Ba2VSbO6 (space group Fm-3m) by r²SCAN -> spin polarization around the Fermi energy 100 %, maximum atom-resolved spin moment 1.712 μB